antifluorite Li<sub>2</sub>Se by DFT (PBEsol) → unit-cell volume (12 atoms) 213.6 Å³
cubic CmS<sub>2</sub> in No. 225 by DFT (PBEsol) → unit-cell volume 263.9 Å³, number of atoms in the cell 12, volume per atom 21.99 Å³
orthorhombic Y<sub>2</sub>InN in No. 63 by r2SCAN+D3(BJ) → unit-cell volume (16 atoms) 322.7 Å³
PbFCl-type LaSeF in P4/nmm by r2SCAN meta-GGA → unit-cell volume (6 atoms) 123.8 Å³, volume per atom 20.64 Å³
Ca2NBr in R-3m by HSE06 hybrid DFT → unit-cell volume (hexagonal axes, Z = 3) 245.3 Å³
hexagonal YPt<sub>2</sub>Pb in No. 194 by rMS-RPBEl → unit-cell volume 167.5 Å³, number of formula units Z 2, volume per atom 20.93 Å³
Y2MgSi2 in P4/mbm by r2SCAN meta-GGA → unit-cell volume 217.7 Å³, number of atoms in the cell 10, volume per atom 21.77 Å³
trigonal SrMg<sub>2</sub>As<sub>2</sub> in No. 164 by PET-OMat-S+D3(BJ) (machine-learned potential) → unit-cell volume 122.1 Å³, number of formula units Z 1